Computed values

monoclinic CeYC2Cl2 (#8) | r2SCAN+rVV10 | net magnetization: 0.084 T | DOS spin polarization at EF: 21 %